First-principles data

LaYTe₃ (Fddd, No. 70)
functional: r2SCAN+rVV10
magnetization M: 0.00 μB/atom

AgCuSe (Cmcm, No. 63)
functional: r2SCAN+rVV10
magnetization M: 0.00 μB/atom

Ca₃La(BO₃)₃ (Amm2, No. 38)
functional: DFT (PBEsol)
magnetization M: 0.00 μB/atom

Mg₂PN₃ (Cmc2₁, No. 36)
functional: DFT (PBE)
magnetization M: 0.00 μB/atom